Compound  Symmetry  System  Method  Remark  Result
La2O4  #12  point defect V_{O}, site 4i at 0.15 0 0.86, in equilibrium with the phases into which the crystal would decompose  r2SCAN with HSE06 band edges  further charges may be stable  formation energy in the 0 charge state with the Fermi level at the valence band maximum 0.28 eV; formation energy in the -1 charge state with the Fermi level at the valence band maximum 2.47 eV; formation energy in the -2 charge state with the Fermi level at the valence band maximum 4.71 eV
barium magnesium tetrafluoride  #36  point defect H_{i}, in the growth that favours it most  r2SCAN with HSE06 band edges  -  formation energy in the +1 charge state with the Fermi level at the valence band maximum -3.66 eV; formation energy in the 0 charge state with the Fermi level at the valence band maximum 3.27 eV; formation energy in the -1 charge state with the Fermi level at the valence band maximum 9.22 eV
Sr2InNbO6  P21/c  F on O's site, site 4e at 0.26 0.73 0.46, in the growth that favours it most  r2SCAN with HSE06 band edges  further charges may be stable  formation energy in the +1 charge state with the Fermi level at the valence band maximum -2.55 eV; formation energy in the 0 charge state with the Fermi level at the valence band maximum 1.69 eV; formation energy in the -1 charge state with the Fermi level at the valence band maximum 7.20 eV
tetragonal barium titanium oxide  -  point defect Ti_{i}, in the growth that favours it most  r2SCAN with HSE06 band edges  further charges may be stable; By its imaginary polar vibration the perfect crystal would distort at 0 K, and these numbers are for the undistorted form  formation energy in the +3 charge state with the Fermi level at the valence band maximum -5.34 eV
GaZn2PN4  #82  point defect Mn_{Zn}, site 2a at 0 0 0, in equilibrium with the phases into which the crystal would decompose  r2SCAN with HSE06 band edges  -  formation energy in the 0 charge state with the Fermi level at the valence band maximum 0.33 eV
high-pressure clinoenstatite (magnesium metasilicate)  #15  point defect Al_{Si}, in the growth that favours it most  r2SCAN with HSE06 band edges  -  formation energy in the 0 charge state with the Fermi level at the valence band maximum 1.89 eV; formation energy in the -1 charge state with the Fermi level at the valence band maximum 3.46 eV
Be2TeSe  I-42d  N on Se's site, in the growth that favours it most  r2SCAN with HSE06 band edges  -  formation energy in the 0 charge state with the Fermi level at the valence band maximum 2.61 eV; formation energy in the -1 charge state with the Fermi level at the valence band maximum 2.71 eV
tungsten oxide tetrafluoride  #79  point defect N_{O}, in the growth that favours it most  r2SCAN+rVV10 with HSE06 band edges  further charges may be stable  formation energy in the +3 charge state with the Fermi level at the valence band maximum -3.02 eV; formation energy in the +2 charge state with the Fermi level at the valence band maximum -1.20 eV; formation energy in the +1 charge state with the Fermi level at the valence band maximum 0.48 eV; formation energy in the 0 charge state with the Fermi level at the valence band maximum 2.42 eV; formation energy in the -1 charge state with the Fermi level at the valence band maximum 6.15 eV
orpiment (As2S3)  P21/c  S vacancy, site 4e at 0.39 0.62 0.9, in the growth that favours it most  r2SCAN+rVV10 with HSE06 band edges  further charges may be stable  formation energy in the +2 charge state with the Fermi level at the valence band maximum -0.19 eV; formation energy in the +1 charge state with the Fermi level at the valence band maximum 0.59 eV; formation energy in the 0 charge state with the Fermi level at the valence band maximum 0.72 eV; formation energy in the -1 charge state with the Fermi level at the valence band maximum 3.04 eV; formation energy in the -2 charge state with the Fermi level at the valence band maximum 5.17 eV
Al7BN8  #8  point defect Si_{i}, in the growth that favours it most  r2SCAN with HSE06 band edges  -  formation energy in the 0 charge state with the Fermi level at the valence band maximum 5.55 eV
Ba3Si4P6  P21/m  S on P's site, site 4f at 0.29 0.0 0.18, in the growth that favours it most  r2SCAN with HSE06 band edges  -  formation energy in the +1 charge state with the Fermi level at the valence band maximum 0.15 eV; formation energy in the 0 charge state with the Fermi level at the valence band maximum 1.22 eV
cadmium(II) telluride  #181  point defect Te_{Cd}, in the growth that favours it most  r2SCAN+rVV10 with HSE06 band edges  -  formation energy in the +2 charge state with the Fermi level at the valence band maximum 0.69 eV; formation energy in the 0 charge state with the Fermi level at the valence band maximum 1.29 eV; formation energy in the -1 charge state with the Fermi level at the valence band maximum 2.20 eV; formation energy in the -2 charge state with the Fermi level at the valence band maximum 3.29 eV
ZnHg2Te3  #9  point defect Te_{Zn}, in the growth that favours it most  r2SCAN+rVV10 with HSE06 band edges  -  formation energy in the +2 charge state with the Fermi level at the valence band maximum 1.22 eV; formation energy in the +1 charge state with the Fermi level at the valence band maximum 1.28 eV; formation energy in the 0 charge state with the Fermi level at the valence band maximum 1.63 eV; formation energy in the -1 charge state with the Fermi level at the valence band maximum 2.42 eV; formation energy in the -2 charge state with the Fermi level at the valence band maximum 3.17 eV
GaCd2AgS4  #121  point defect F_{S}, in the growth that favours it most  r2SCAN with HSE06 band edges  -  formation energy in the +1 charge state with the Fermi level at the valence band maximum -0.06 eV; formation energy in the -1 charge state with the Fermi level at the valence band maximum 3.73 eV
PbSb2O6-type calcium metaantimonate  -  point defect Tm_{Ca}, in the growth that favours it most  r2SCAN with HSE06 band edges  further charges may be stable  formation energy in the +1 charge state with the Fermi level at the valence band maximum -2.98 eV
C18H6F6N2O4  P21/c  O vacancy, site 4e at 0.18 0.66 0.31, in equilibrium with the phases into which the crystal would decompose  r2SCAN+rVV10 with HSE06 band edges  -  formation energy in the 0 charge state with the Fermi level at the valence band maximum 1.06 eV; formation energy in the -1 charge state with the Fermi level at the valence band maximum 3.72 eV; formation energy in the -2 charge state with the Fermi level at the valence band maximum 7.71 eV
calcium monoaluminate  #11  point defect V_{Ca}, in the growth that favours it most  r2SCAN with HSE06 band edges  -  formation energy in the +1 charge state with the Fermi level at the valence band maximum 4.45 eV; formation energy in the -1 charge state with the Fermi level at the valence band maximum 4.81 eV; formation energy in the -2 charge state with the Fermi level at the valence band maximum 6.65 eV
Lu2Sn2O7  Fd-3m  Lu on Sn's site, in the growth that favours it most  r2SCAN with HSE06 band edges  further charges may be stable  formation energy in the +1 charge state with the Fermi level at the valence band maximum 2.31 eV; formation energy in the -1 charge state with the Fermi level at the valence band maximum 3.37 eV
gamma-tellurium(IV) oxide  #19  point defect Sb_{Te}, in the growth that favours it most  r2SCAN with HSE06 band edges  -  formation energy in the +1 charge state with the Fermi level at the valence band maximum 0.50 eV; formation energy in the 0 charge state with the Fermi level at the valence band maximum 1.45 eV; formation energy in the -1 charge state with the Fermi level at the valence band maximum 2.64 eV
Mo5Bi14O36  #5  point defect V_{O}, site 4c at 0.12 0.78 0.02, in the growth that favours it most  r2SCAN with HSE06 band edges  further charges may be stable  formation energy in the +2 charge state with the Fermi level at the valence band maximum -3.62 eV; formation energy in the +1 charge state with the Fermi level at the valence band maximum -1.01 eV; formation energy in the 0 charge state with the Fermi level at the valence band maximum 2.14 eV
α-gallium(III) nitride  -  point defect Na_{Ga}, in the growth that favours it most  r2SCAN with HSE06 band edges  further charges may be stable  formation energy in the -1 charge state with the Fermi level at the valence band maximum 5.97 eV; formation energy in the -2 charge state with the Fermi level at the valence band maximum 7.46 eV
Pd3Nb2Se8  #55  point defect W_{Nb}, in the growth that favours it most  r2SCAN with HSE06 band edges  further charges may be stable  formation energy in the +1 charge state with the Fermi level at the valence band maximum -0.27 eV; formation energy in the 0 charge state with the Fermi level at the valence band maximum 0.70 eV
SnTe3O8  #206  point defect O_{i}, in the growth that favours it most  r2SCAN with HSE06 band edges  -  formation energy in the +1 charge state with the Fermi level at the valence band maximum 0.91 eV; formation energy in the 0 charge state with the Fermi level at the valence band maximum 2.14 eV; formation energy in the -2 charge state with the Fermi level at the valence band maximum 7.02 eV
PdCa4N2  #63  point defect Si_{N}, in the growth that favours it most  r2SCAN with HSE06 band edges  -  formation energy in the +3 charge state with the Fermi level at the valence band maximum 3.13 eV; formation energy in the +2 charge state with the Fermi level at the valence band maximum 2.99 eV; formation energy in the -1 charge state with the Fermi level at the valence band maximum 4.51 eV